Computed values

formula  space group  method  result
rhombohedral Cs3La3ZrSe8  No. 166  r2SCAN+rVV10  Cs-site V_zz -12.2 ×10²¹ V/m²; EFG asymmetry parameter η at the Cs site 0.24; magnitude of the Cs quadrupole coupling constant 1.01 MHz; highest Cs NQR frequency 0.215 MHz; La-site V_zz 6.72 ×10²¹ V/m²; EFG asymmetry parameter η at the La site 0.01
C12H7FeNO3S3  P21  r2SCAN+rVV10  N-site V_zz 3.34 ×10²¹ V/m²; EFG asymmetry parameter η at the N site 0.58; magnitude of the N quadrupole coupling constant 1.65 MHz; highest N NQR frequency 1.48 MHz; Fe-site V_zz 6.78 ×10²¹ V/m²; EFG asymmetry parameter η at the Fe site 0.47
monoclinic C6H7ClN4O2  No. 15  r2SCAN+rVV10  Cl-site V_zz 36.2 ×10²¹ V/m²; EFG asymmetry parameter η at the Cl site 0.32; magnitude of the Cl quadrupole coupling constant 71.5 MHz; highest Cl NQR frequency 36.4 MHz
NiAgIn4  P4/mmm  r2SCAN meta-GGA  Ni-site V_zz 0.65 ×10²¹ V/m²; EFG asymmetry parameter η at the Ni site 0.00; magnitude of the Ni quadrupole coupling constant 2.54 MHz; highest Ni NQR frequency 1.27 MHz; Ag-site V_zz -1.66 ×10²¹ V/m²; EFG asymmetry parameter η at the Ag site 0.00
tetragonal BaMgPtGe2  No. 119  r2SCAN meta-GGA  Ba-site V_zz 0.61 ×10²¹ V/m²; EFG asymmetry parameter η at the Ba site 0.00; magnitude of the Ba quadrupole coupling constant 3.46 MHz; highest Ba NQR frequency 1.73 MHz; Mg-site V_zz -0.12 ×10²¹ V/m²; EFG asymmetry parameter η at the Mg site 0.00
monoclinic BaAgMnSe3  No. 11  r2SCAN meta-GGA  Mn-site V_zz 1.12 ×10²¹ V/m²; EFG asymmetry parameter η at the Mn site 0.42; magnitude of the Mn quadrupole coupling constant 8.97 MHz; highest Mn NQR frequency 2.61 MHz
orthorhombic MgCd2S3  No. 44  r2SCAN meta-GGA  Mg-site V_zz 0.184 ×10²¹ V/m²; EFG asymmetry parameter η at the Mg site 0.54; magnitude of the Mg quadrupole coupling constant 0.885 MHz; highest Mg NQR frequency 0.252 MHz; Cd-site V_zz -0.47 ×10²¹ V/m²; EFG asymmetry parameter η at the Cd site 0.51
monoclinic CsZnSnBr5  No. 15  r2SCAN+rVV10  Cs-site V_zz 6.39 ×10²¹ V/m²; EFG asymmetry parameter η at the Cs site 0.45; magnitude of the Cs quadrupole coupling constant 0.530 MHz; highest Cs NQR frequency 0.111 MHz; Zn-site V_zz -1.35 ×10²¹ V/m²; EFG asymmetry parameter η at the Zn site 0.03
tetragonal Y2FeRuSi2  No. 115  r2SCAN meta-GGA  Y-site V_zz -3.90 ×10²¹ V/m²; EFG asymmetry parameter η at the Y site 0.30; Fe-site V_zz -4.67 ×10²¹ V/m²; EFG asymmetry parameter η at the Fe site 0.18; Ru-site V_zz -1.42 ×10²¹ V/m²; EFG asymmetry parameter η at the Ru site 0.46
orthorhombic MnAu2  No. 62  r2SCAN meta-GGA  Mn-site V_zz 1.06 ×10²¹ V/m²; EFG asymmetry parameter η at the Mn site 0.94; magnitude of the Mn quadrupole coupling constant 8.46 MHz; highest Mn NQR frequency 2.26 MHz
tetragonal Sc5Mg4Zn  No. 123  r2SCAN meta-GGA  Zn-site V_zz -0.78 ×10²¹ V/m²; EFG asymmetry parameter η at the Zn site 0.00; magnitude of the Zn quadrupole coupling constant 2.30 MHz; highest Zn NQR frequency 0.689 MHz
monoclinic Ag2SeF6  No. 12  r2SCAN meta-GGA  Ag-site V_zz 8.79 ×10²¹ V/m²; EFG asymmetry parameter η at the Ag site 0.02; Se-site V_zz -0.27 ×10²¹ V/m²; EFG asymmetry parameter η at the Se site 0.07
tetragonal ZrRhIrGa  No. 119  r2SCAN meta-GGA  Ga-site V_zz 0.85 ×10²¹ V/m²; EFG asymmetry parameter η at the Ga site 0.00; magnitude of the Ga quadrupole coupling constant 3.50 MHz; highest Ga NQR frequency 1.75 MHz
cubic ErPt4In  No. 216  r2SCAN meta-GGA  Er-site V_zz 0.00 ×10²¹ V/m²; In-site V_zz 0.00 ×10²¹ V/m²
ZrTeSe  C2/m  r2SCAN+rVV10  Se-site V_zz 2.10 ×10²¹ V/m²; EFG asymmetry parameter η at the Se site 0.34
monoclinic ZnMn3O(PO4)3  No. 11  r2SCAN+U  Zn-site V_zz 1.79 ×10²¹ V/m²; EFG asymmetry parameter η at the Zn site 0.18; magnitude of the Zn quadrupole coupling constant 5.28 MHz; highest Zn NQR frequency 1.58 MHz
hexagonal CsMo3Te3  No. 176  r2SCAN+rVV10  Cs-site V_zz 5.72 ×10²¹ V/m²; EFG asymmetry parameter η at the Cs site 0.00; magnitude of the Cs quadrupole coupling constant 0.475 MHz; highest Cs NQR frequency 0.102 MHz; Mo-site V_zz -6.88 ×10²¹ V/m²
orthorhombic In2SnBi  No. 59  r2SCAN+rVV10  Sn-site V_zz -11.7 ×10²¹ V/m²; EFG asymmetry parameter η at the Sn site 0.34; Bi-site V_zz -23.7 ×10²¹ V/m²; EFG asymmetry parameter η at the Bi site 0.86; magnitude of the Bi quadrupole coupling constant 242 MHz; highest Bi NQR frequency 37.9 MHz
triclinic BaC2O4  No. 2  r2SCAN meta-GGA  Ba-site V_zz 9.45 ×10²¹ V/m²; EFG asymmetry parameter η at the Ba site 0.43; magnitude of the Ba quadrupole coupling constant 53.9 MHz; highest Ba NQR frequency 27.8 MHz
orthorhombic Zr2TiGa2  No. 71  r2SCAN meta-GGA  Zr-site V_zz -4.47 ×10²¹ V/m²; EFG asymmetry parameter η at the Zr site 0.96; magnitude of the Zr quadrupole coupling constant 19.0 MHz; highest Zr NQR frequency 5.07 MHz; Ti-site V_zz -1.62 ×10²¹ V/m²; EFG asymmetry parameter η at the Ti site 0.61
La4RhTe2Se  P2/m  r2SCAN+rVV10  Rh-site V_zz -17.3 ×10²¹ V/m²; EFG asymmetry parameter η at the Rh site 0.23; Se-site V_zz 1.29 ×10²¹ V/m²; EFG asymmetry parameter η at the Se site 0.15
Ba2CaCrO6  Fm-3m  r2SCAN meta-GGA  Ba-site V_zz 0.00 ×10²¹ V/m²; Ca-site V_zz 0.00 ×10²¹ V/m²; Cr-site V_zz 0.00 ×10²¹ V/m²; O-site V_zz 2.52 ×10²¹ V/m²; EFG asymmetry parameter η at the O site 0.00; magnitude of the O quadrupole coupling constant 1.56 MHz
tetragonal BaMg2InGa  No. 107  r2SCAN meta-GGA  Ba-site V_zz 6.66 ×10²¹ V/m²; EFG asymmetry parameter η at the Ba site 0.00; magnitude of the Ba quadrupole coupling constant 38.0 MHz; highest Ba NQR frequency 19.0 MHz; Mg-site V_zz 0.46 ×10²¹ V/m²; EFG asymmetry parameter η at the Mg site 0.14
tetragonal Fr2MoOF5  No. 107  r2SCAN+U  Fr-site V_zz -3.23 ×10²¹ V/m²; EFG asymmetry parameter η at the Fr site 0.60; Mo-site V_zz -2.65 ×10²¹ V/m²; EFG asymmetry parameter η at the Mo site 0.00; magnitude of the Mo quadrupole coupling constant 1.41 MHz; highest Mo NQR frequency 0.423 MHz
AgTa(PO4)2  C2/m  r2SCAN meta-GGA  P-site V_zz -4.74 ×10²¹ V/m²; EFG asymmetry parameter η at the P site 0.30
tetragonal La5HgTe4  No. 87  r2SCAN+rVV10  Te-site V_zz 3.20 ×10²¹ V/m²; EFG asymmetry parameter η at the Te site 0.70
monoclinic Ga2ZrF6  No. 12  r2SCAN+rVV10  Ga-site V_zz -5.98 ×10²¹ V/m²; EFG asymmetry parameter η at the Ga site 0.23; magnitude of the Ga quadrupole coupling constant 24.7 MHz; highest Ga NQR frequency 12.5 MHz; Zr-site V_zz -1.65 ×10²¹ V/m²; EFG asymmetry parameter η at the Zr site 0.83
orthorhombic NaTiF4  No. 60  r2SCAN+U  Na-site V_zz 1.25 ×10²¹ V/m²; EFG asymmetry parameter η at the Na site 0.60; magnitude of the Na quadrupole coupling constant 3.14 MHz; highest Na NQR frequency 1.66 MHz; Ti-site V_zz 2.67 ×10²¹ V/m²; EFG asymmetry parameter η at the Ti site 0.00
MnTeI  Pmmn  r2SCAN+rVV10  Mn-site V_zz 2.83 ×10²¹ V/m²; EFG asymmetry parameter η at the Mn site 0.25; magnitude of the Mn quadrupole coupling constant 22.6 MHz; highest Mn NQR frequency 6.69 MHz; Te-site V_zz -12.5 ×10²¹ V/m²; EFG asymmetry parameter η at the Te site 0.33
orthorhombic Mg3Pd2Al9  No. 71  r2SCAN meta-GGA  Pd-site V_zz 3.80 ×10²¹ V/m²; EFG asymmetry parameter η at the Pd site 0.02; magnitude of the Pd quadrupole coupling constant 60.6 MHz; highest Pd NQR frequency 18.2 MHz
orthorhombic Ba2CaIr4Ge4  No. 63  r2SCAN meta-GGA  Ba-site V_zz 10.5 ×10²¹ V/m²; EFG asymmetry parameter η at the Ba site 0.02; magnitude of the Ba quadrupole coupling constant 59.7 MHz; highest Ba NQR frequency 29.9 MHz; Ca-site V_zz -7.08 ×10²¹ V/m²; EFG asymmetry parameter η at the Ca site 0.01
LiGaAs2O7  C2  r2SCAN meta-GGA  Li-site V_zz 0.196 ×10²¹ V/m²; EFG asymmetry parameter η at the Li site 0.71; magnitude of the Li quadrupole coupling constant 0.189 MHz; highest Li NQR frequency 0.102 MHz; Ga-site V_zz 1.59 ×10²¹ V/m²; EFG asymmetry parameter η at the Ga site 0.16